First-principles data

Q: What does r2SCAN meta-GGA give for YCu3Au2 (space group P6/mmm, no. 191)?
A: The width of the photon-energy range with hyperbolic dispersion is 0.00 eV and the mean imaginary part of the interband dielectric function from 800 to 2500 nm is 34.

Q: What does r2SCAN meta-GGA give for orthorhombic perovskite YGaO3?
A: The frequency of the strongest Raman-active phonon is 509 cm-1, the area percentage of the strongest Raman peak is 15, the absolute Raman efficiency of the dominant peak is 21 ×10⁻⁹ per cm per sr, the sum of the scattering efficiencies of all Raman lines is 140 ×10⁻⁹ per cm per sr and the mean optical dielectric constant is 4.20.